* Lu2Te4O11 (space group C2/c): r2SCAN elastic stiffness C46 -15.5 GPa
* PtBi/ZnO(0001̄) interface: r²SCAN with HSE06 band edges (remark: this method failed its lab check) electron barrier height 0.81 eV, hole barrier height 1.69 eV
* CsK3Au2P2 (space group Pm): r2SCAN (remark: doubtful) directional harmonic mean hole mass ⟨1/m_h*⟩⁻¹ 2.280 m_0
* NbVPt₁₄ (space group #123): r2SCAN magnetization M 0.00 Bohr magnetons per atom
* NaAuSe (space group Cmme): PBEsol (remark: doubtful) ⟨d⟩ from the Au site to its 2 NNs 2.422 Å
* Cs₂Pb₂UTe₆ (space group #12): r²SCAN+rVV10 computed band-gap energy 0.65 eV
* Ni8PdS8 (space group Fm-3m): r2SCAN L* 80, CIELAB a* -8, b* value -3, CIELAB chroma C* 8
* Dy₂Mo₃O₁₀(SeO₃)₂·H₂O (space group #11): r²SCAN shifted to the HSE06 gap (remark: 4f levels left out) computed excess of the optical onset over the energy gap 0.99 eV, absorption threshold for vertical transitions at α = 10 μm⁻¹ 4.21 eV, direct absorption coefficient at 589 nm 0.00 per μm, photovoltaic efficiency limit of a 0.5 μm film from direct optical transitions 1.8 %
* MnCo₈ (space group #139): SevenNet-l3i5 (machine-learned potential) B_0 78 GPa
* Sr₄SbTe₂Cl (space group #139): PBEsol average volume per atom 34.8 Å³ per atom
* Ca₄BiNTe (space group #63): r²SCAN+SOC (remark: The undoped crystal's own electrons and holes change the coefficient by 10 μV/K or more up to 10¹⁸ per cm³ at 900 K, and the second set's often at heavier doping and lower temperature too. Those values hang on the gap, and on giving electrons and holes the same relaxation time. r2SCAN usually makes a gap too narrow. HSE06 gives these bands a gap of 0.87 eV) intrinsic charge-carrier density (n_i, 300 K) 4.4e+13 per cm³, intrinsic charge-carrier density (n_i, 600 K) 4.7e+16 per cm³, intrinsic charge-carrier density (n_i, 900 K) 6.9e+17 per cm³
* LiNbO₃(112̄0)/Sr(111) interface: r²SCAN+rVV10 interfacial distance 0.75 Å